| compound | space group | functional | result |
|---|---|---|---|
| Hg1 Pb1 Te2 | P4/mmm | DFT (r2SCAN) | unit-cell volume 251.9 Å³; number of formula units Z 2 |
| Hf1 O8 Zr3 | Pmm2 | DFT (PBEsol) | unit cell volume 132.2 Å³; number of formula units Z 1; volume per atom 11.02 Å³ |
| In2 Mg3 Sn1 Te8 | P$\bar{4}$ | r2SCAN+rVV10 | volume of the unit cell (Z = 1) 494.3 Å³; volume per atom 35.31 Å³ |
| As3 Fe1 Mn3 Ru2 | Amm2 | DFT (PBE) | volume of the unit cell (Z = 2) 256.9 Å³ |
| B2 Co3 Y1 | P6/mmm | PET-OMat-S (machine-learned potential) | unit-cell volume (Z = 1) 65.22 Å³; volume per atom 10.87 Å³ |
| Ga4 Mn1 | Im$\bar{3}$m | MS2 | volume of the unit cell (Z = 2) 170.3 Å³ |
| Br1 Ga1 O4 Sb2 | P4/mmm | r2SCAN+D4 | unit cell volume 117.7 Å³; number of atoms in the cell 8 |
| Ag2 Ge1 Mg1 Se4 | I$\bar{4}$ | DFT (r2SCAN) | unit cell volume (Z = 2) 413.4 Å³ |